First-principles data

αII-vanadyl phosphate, carriers: holes / a thermal average over PBEsol's bands (fitted to HSE06's, with spin-orbit coupling) / HSE06 hole conductivity mass m*_cond: 7.639 m₀
Zr2N2S(0001) covered by CoGe2(110) / r²SCAN+rVV10 with HSE06 band edges (remark: this method failed a lab check: a barrier's change between two metals on one substrate) / φBn: 0.06 eV / φBp: 1.38 eV